| crystal | space group | functional | compression modulus [GPa] |
|---|---|---|---|
| trigonal Mg2O3H2 | P-3m1 | r2SCAN+rVV10 | 72 |
| trigonal RhBaSbO6 | P312 | r2SCAN | 94 |
| NbAsP | Cm | PET-OMAD-S (machine-learned potential) | 134 |
| rhombohedral YLi4As2 | R-3m | r2SCAN | 52 |
| cubic RuMn4W | F-43m | r2SCAN | 182 |
| ScMgAu2Zn2 | P-3m1 | r2SCAN | 96 |
| hexagonal Cu4NiSr | P-6m2 | PET-OMat-S (machine-learned potential) | 89 |
| Ge6SiO8 | F-43m | PBEsol | 41 |
| chalcopyrite LiInTe2 | I-42d | PET-OMAD-S+D3(BJ) (machine-learned potential) | 29 |
| Mn7Co | Im-3m | r2SCAN | 89 |
| monoclinic YBa5N6 | C2/m | MACE-MPA-0 (machine-learned potential) | 52 |
| monoclinic SnCdAgLiSe2S2 | C2 | r2SCAN | 43 |
| tetragonal AlGaInBAs4 | I-4 | PBEsol | 78 |
| tetragonal VZr2C3 | I4/mmm | PBEsol | 248 |
| orthorhombic Fe2CaPN | Cmcm | r2SCAN | 119 |
| tetragonal Al2Zn2La | I4/mmm | r2SCAN | 81 |